Calculated properties

crystal & symmetry & system & method & remark & result & experiment \\
\hline
B1 hafnium nitride & - & at 20 GPa & DFT (r2SCAN) & - & electron-phonon coupling strength λ 0.810; conduction-electron mean free path at room temperature 5.721 nm & - \\
L12 yttrium trialuminide & No. 221 & - & DFT-PBEsol & - & electron-phonon coupling strength λ 0.257; conduction-electron mean free path at room temperature 18.00 nm & - \\
B1 zirconium nitride & - & - & DFT (r2SCAN) & - & electron-phonon coupling strength λ 0.851; conduction-electron mean free path at room temperature 4.749 nm & electron–phonon coupling constant = 0.67 \\
body-centered cubic vanadium & - & - & DFT-PBEsol & doubtful & electron-phonon coupling strength λ 1.679 & electron–phonon coupling constant = 0.6 (empirical, from tunnelling or Tc measurements) \\